## RuSbTe4 in P21/c
r²SCAN+rVV10 results
net spin moment: 0.00 μB per atom

## Ba8P5Br in I-4
r²SCAN+rVV10 results
net spin moment: 0.00 μB per atom